DFT results

r²SCAN gives Ra2InNbO6 (Fm-3m) an atomic volume of 14.8 Å3/atom.
r²SCAN predicts that rhombohedral Dy2Fe12Al5 (R3m) has an atomic volume of 14.4 Å3/atom.